## TaVB4 (P6/mmm)
PBEsol results
volume: 8.4 Å³ per atom